HSE06 + SOC gives p-type transport in MgCdGe2P4 in I-4, no. 82 a highest power factor over relaxation time (with a coefficient of at least 100 microvolt per K, 300 K) of 12 ×10¹⁰ W/(m K² s).